{"compound": "KBF4", "space_group": "F-43m", "method": "HSE06", "calculated smallest direct band-gap energy Eg,dir [eV]": 9.30}
{"compound": "Cu2 O2 Sr1", "space_group": "I-42d", "method": "r²SCAN", "calculated smallest direct band-gap energy Eg,dir [eV]": 1.90, "experiment": "Cu2 O2 Sr1 (tetragonal, I41/amd): band gap 3.3 eV (direct)"}